DFT results

Within r²SCANh, rhombohedral Ga2Al5P4As3 [R3m, rhombohedral] is found to have a calculated lowest direct band-gap energy E_dir of 2.332 eV.
Within HSE06, tetragonal Ca3Ga2Te2O12 [I41/acd, tetragonal] is found to have a calculated smallest direct gap of 4.23 eV.
Within r2SCAN, monoclinic Sr4Pd2Cu [Cm, monoclinic] is found to have a mean atomic volume of 31.6 Å3/atom.
Within r2SCAN, Fr3BiF8 [P63mc] is found to have an E above hull of 0.0 meV per atom, a mass per unit volume of 6.46 g/cm3 and a ΔEf with SOC of -2.540 eV atom⁻¹.
triclinic CuFeBr3Cl [P1, triclinic] was studied in HSE06, where its largest unsigned sphere-projected magnetic moment among iron sites equals 3.87 μ_B, its largest unsigned sphere-projected magnetic moment among bromine sites equals 0.13 μ_B and its largest unsigned sphere-projected magnetic moment among chlorine sites equals 0.12 μ_B.
Sc3MgPt2 [Pmc21] was studied in r2SCAN (remark: metallic, and in good metals electrons carry most of the heat), where its B/G ratio equals 4.32, its P-wave velocity VP equals 3.98 km s⁻¹, its shear sound velocity equals 1.67 km s⁻¹, its mean sound speed equals 1.89 km s⁻¹, its Debye temperature (ΘD) equals 208 K and its minimum lattice thermal conductivity κ_min equals 0.55 W/m-K.
Within r2SCAN, Ca4V2O9 [P-3c1] is found to have an electron mass m* in the basal (ab) plane of 40 m_e and an electron effective mass along the c axis of 5.4 m_e.
Within r2SCAN, tetragonal Ni7ZnP2 [I4/mmm, tetragonal] is found to have a spectral reflectance R(λ) at 450 nm of 54 %, a spectral reflectance R(λ) at 550 nm of 58 %, a spectral reflectance R(λ) at 633 nm of 59 % and a spectral reflectance R(λ) at 650 nm of 60 %.
the a-Si0.9Sr0.1O1.9/GaN heterojunction was studied in r2SCAN (remark: a learned potential made the glass), where its gate dielectric density equals 2.480 g/cm3 and its relative permittivity of the insulating film at optical frequencies equals 2.225.
GaAs0.0625Sb0.9375/AlSb, (001) orientation, at the in-plane lattice constant of GaSb was studied in HSE06 + spin-orbit coupling, where its conduction band offset of the second layer with respect to the first layer equals 0.520 eV, its valence band offset of the first layer with respect to the second layer equals 0.437 eV, its calculated Eg(first layer) equals 0.500 eV and its calculated Eg(second layer) equals 1.46 eV.
monoclinic Y2SiO5 (10-1) covered by cubic ScAl3 (100) was studied in r²SCAN+rVV10 (remark: this method failed a lab check: work of separation), where its interface separation energy equals 1.05 J m-2.
Within HSE12, the (100) facet of tetragonal SrRhCoAs2 [I-4m2, tetragonal] (3.9 Å film) is found to have a N(E) within ~0.2 eV of EF of 0.225 states/eV per atom, a spin polarisation near the Fermi level of 31.87 % and a largest on-site spin moment of 2.054 μ_B.
The (001) facet of triclinic NbS3 was studied in r²SCAN+D4, where its E_vac − E_VBM equals 5.05 eV.
A substitutional phosphorus impurity at the sulfur site in beta-HgS was studied in r²SCAN+rVV10 with HSE06 band edges (remark: further charges may be stable), where its N_unpaired (q = +2) equals 1, its N_unpaired (q = +1) equals 0.00 and its N_unpaired (q = -1) equals 0.00.
Within r2SCAN, tetragonal Ta2WRh [P4/mmm, tetragonal] is found to have a bare conduction-electron plasma energy Ep of 5.15 eV, a lowest bare plasma energy over all polarisations of 4.97 eV, a lowest plasmon excitation energy of 16.19 eV, a solar absorptance of an opaque sample of 37 %, a visible light transmission (VLT) through a 10 nm film of 11 % and a hyperbolic spectral bandwidth Δ(ħω) of 0.00 eV.
CB electrons in δ′-SrSiO3 was studied in HSE06 + spin-orbit coupling, where its Seebeck coefficient at 300 K and a carrier concentration of 1e+18 cm⁻³ equals -385 μV/K, its Seebeck coefficient at 300 K and a carrier concentration of 1e+19 cm⁻³ equals -196 μV/K and its Seebeck coefficient at 300 K and a carrier concentration of 1e+20 cm⁻³ equals -60 μV/K.
tetragonal FeNi6Zn [P4/mmm, tetragonal] was studied in r2SCAN, where its calculated Eg equals 0.00 eV.
Holes in monoclinic Cs2NaAsO4 [P21/m, monoclinic] was studied in HSE06 + spin-orbit coupling (remark: The holes are so heavy that they may hop rather than move in bands, which the calculation assumes), where its Seebeck coefficient at 900 K and a carrier concentration of 1e+18 cm⁻³ equals 881 μV/K, its Seebeck coefficient at 900 K and a carrier concentration of 1e+19 cm⁻³ equals 683 μV/K, its Seebeck coefficient at 900 K and a carrier concentration of 1e+20 cm⁻³ equals 485 μV/K and its Seebeck coefficient at 900 K and a carrier concentration of 1e+21 cm⁻³ equals 287 μV/K.
orthorhombic ZrNi5Si2 [Immm, orthorhombic] was studied in r2SCAN, where its perceptual lightness L* equals 80, its CIE a* equals 1, its CIELAB b* (+ yellow, − blue) equals 11 and its colour coordinate C* (CIELAB) equals 11.
Within r2SCAN, orthorhombic SrRhO3 [Cmcm, orthorhombic] (remark: metallic, and in good metals electrons carry most of the heat) is found to have a B/G ratio of 1.95, a P-wave velocity VP of 6.53 km s⁻¹, a shear sound velocity of 3.60 km s⁻¹, a mean sound speed of 4.01 km s⁻¹, a Debye temperature (ΘD) of 520 K and a minimum lattice thermal conductivity κ_min of 1.4 W/m-K.
A substitutional cadmium impurity at the carbon site in 4H-SiC [P63mc, hexagonal] (site 2b at 1/3 2/3 0.44) was studied in r²SCAN with HSE06 band edges (remark: further charges may be stable), where its zero-phonon line for electron capture in charge state +2 equals 1.59 eV, its lattice reorganization energy λ (e⁻ capture, initial q = +2) equals 0.22 eV, its ⟨ħω⟩ (e⁻ capture, initial q = +2) equals 78 meV, its lower-bound Huang-Rhys factor for capture of an electron by the defect with charge +2 equals 2.7, its classical ΔEb for nonradiative electron capture at charge +2 equals 2.18 eV and its emission peak energy for radiative electron capture in charge state +2 equals 1.37 eV.
kukharenkoite-(La) (Ba2La(CO3)3F) was studied in r2SCAN, where its 1D u_rms(Ba) at 298 K equals 0.091 angstrom, its 1D u_rms(La) at 298 K equals 0.077 angstrom, its 1D u_rms(C) at 298 K equals 0.088 angstrom, its 1D u_rms(O) at 298 K equals 0.111 angstrom and its 1D u_rms(F) at 298 K equals 0.116 angstrom.
A fluorine vacancy in rhombohedral Cs2LiAl3F12 [R-3m, rhombohedral] (site 18h at 0.14 0.86 0.93) was studied in r²SCAN with HSE06 band edges, where its FWHM at 300 K of the luminescence from hole capture by a centre of charge 0 equals 0.97 eV.
Within r²SCAN+U shifted to the HSE06 gap, Mg6CoMnO8 [P4/mmm] is found to have an absorption threshold for vertical transitions at α = 1 μm⁻¹ of 4.89 eV, a calculated absorption onset relative to the band gap of 1.28 eV, an absorption threshold for vertical transitions at α = 10 μm⁻¹ of 5.06 eV, an α at 589 nm (direct transitions only) of 0.00 per μm and a theoretical maximum power conversion efficiency of a 0.5 μm thick solar cell from direct absorption of 0.1 %.